Computed values

Within r2SCAN, Ca2RuSi2 (C2/m) is found to have a ΔE<sub>f</sub> of -0.62 eV/atom. Within r²SCAN+rVV10, CsLiPaS<sub>3</sub> (No. 63) is found to have a ΔE<sub>f</sub> of -1.80 eV/atom. Within r2SCAN, Mo<sub>4</sub>Ti<sub>3</sub>V (No. 71) is found to have a ΔE<sub>f</sub> of -0.07 eV/atom. Within r²SCAN+rVV10, BrCl<sub>2</sub>Yb (No. 12) is found to have a ΔE<sub>f</sub> of -2.22 eV/atom. Sr2YAlO5 (Fmmm) was studied in r2SCAN, where its ΔE<sub>f</sub> equals -3.32 eV/atom. PbSSe<sub>2</sub>TeZn<sub>3</sub> (No. 8) was studied in r2SCAN, where its ΔE<sub>f</sub> equals -0.64 eV/atom. Within r2SCAN, hexagonal ReB2 (P63/mmc) is found to have a ΔE<sub>f</sub> of -0.46 eV/atom. Within LDA, AuInSeTe (No. 99) (remark: doubtful: it includes the strain energy of another functional's geometry) is found to have a ΔE<sub>f</sub> of -0.17 eV/atom.